DFT results

1. Ta2P (space group I4/mcm): PBEsol volume of the unit cell 183.2 Å³, number of atoms in the cell 12
2. triclinic Rb3Cr3Se2S4 (space group P1, no. 1): HSE06 unit cell volume (Z = 1) 272.5 Å³, volume per atom 22.71 Å³
3. Ba3Zn3Bi4 (space group C2/c): r2SCAN unit-cell volume (Z = 4) 1364 Å³
4. tetragonal BaLa2Zn3 intermetallic (space group P4/mmm, no. 123): PET-OMAD-S (machine-learned potential) (remark: doubtful: it relaxed to a cell whose proportions differ from the given one's by over 8%) volume of the conventional unit cell (Z = 1) 161.6 Å³
5. tetragonal LaHoO2Te (space group P4/nmm, no. 129): r2SCAN cell volume 205.6 Å³, number of formula units Z 2
6. hexagonal titanium indium boride Ti7In2B10 (space group P-6m2, no. 187): PBE conventional cell volume (19 atoms) 206.9 Å³
7. monoclinic Pd3Co3Si2Ge (space group Pm, no. 6): MACE-MPA-0 (machine-learned potential) conventional cell volume 118.0 Å³, number of formula units Z 1, volume per atom 13.12 Å³
8. YUO4 (space group I41/amd): PBEsol unit cell volume 296.4 Å³, number of atoms in the cell 24